Simulation summary

formula & space group & functional & result \\
\hline
MnHf4(PO4)6 & R-3 & r2SCAN+U & avg. Bader charge (Mn) 1.63 e; avg. Bader charge (Hf) 2.85 e; avg. Bader charge (P) 3.92 e; avg. Bader charge (O) -1.52 e \\
Y$_2$RuAl$_3$ & R-3m & r2SCAN & avg. Bader charge (Y) 1.49 e; avg. Bader charge (Ru) -2.51 e; avg. Bader charge (Al) -0.15 e \\
Ba2Pd2Ga & C2/c & r2SCAN & avg. Bader charge (Ba) 1.14 e; avg. Bader charge (Pd) -0.99 e; avg. Bader charge (Ga) -0.29 e \\
Sr3ScRu2O9 & P-3m1 & r2SCAN & avg. Bader charge (Sr) 1.64 e; avg. Bader charge (Sc) 2.06 e; avg. Bader charge (Ru) 2.00 e; avg. Bader charge (O) -1.22 e \\
Rb$_3$AsSe$_4$ & Pnma & r2SCAN+rVV10 & avg. Bader charge (Rb) 0.81 e; avg. Bader charge (As) 0.66 e; avg. Bader charge (Se) -0.77 e \\
MgB & R-3m & r2SCAN & avg. Bader charge (Mg) 1.06 e; avg. Bader charge (B) -1.06 e \\
SrAg4Au2 & Cmmm & r2SCAN & avg. Bader charge (Sr) 1.46 e; avg. Bader charge (Ag) 0.00 e; avg. Bader charge (Au) -0.74 e \\
Ba4Pd2PtO10 & P21/c & r2SCAN & avg. Bader charge (Ba) 1.61 e; avg. Bader charge (Pd) 1.41 e; avg. Bader charge (Pt) 1.47 e; avg. Bader charge (O) -1.07 e \\
ordered Ag$_2$Ga$_{2.5}$Al$_{0.5}$ & P2/m & r2SCAN & avg. Bader charge (Ag) -0.15 e; avg. Bader charge (Ga) -0.01 e; avg. Bader charge (Al) 0.64 e \\
RbMgCdF$_6$ & C2/m & r2SCAN & avg. Bader charge (Rb) 0.93 e; avg. Bader charge (Mg) 1.79 e; avg. Bader charge (Cd) 1.52 e; avg. Bader charge (F) -0.71 e \\
γ-CsPbI$_3$ & Pnma & r2SCAN+rVV10 & avg. Bader charge (Cs) 0.83 e; avg. Bader charge (Pb) 1.01 e; avg. Bader charge (I) -0.62 e \\
Mn$_2$ZnN & Cmcm & r2SCAN & avg. Bader charge (Mn) 0.91 e; avg. Bader charge (Zn) -0.26 e; avg. Bader charge (N) -1.56 e \\
Ta$_4$AuC$_2$P & P-6m2 & r2SCAN & avg. Bader charge (Ta) 1.66 e; avg. Bader charge (Au) -1.18 e; avg. Bader charge (C) -2.04 e; avg. Bader charge (P) -1.37 e \\
LiFePtO$_4$ & Imma & r2SCAN+U & avg. Bader charge (Li) 0.91 e; avg. Bader charge (Fe) 1.91 e; avg. Bader charge (Pt) 1.57 e; avg. Bader charge (O) -1.10 e \\
CH$_3$Br & Cmc2$_1$ & r2SCAN+rVV10 & avg. Bader charge (C) -0.08 e; avg. Bader charge (H) 0.09 e; avg. Bader charge (Br) -0.18 e \\
AuGeSe$_3$ & C2/m & r2SCAN+rVV10 & avg. Bader charge (Au) 0.15 e; avg. Bader charge (Ge) 0.94 e; avg. Bader charge (Se) -0.36 e \\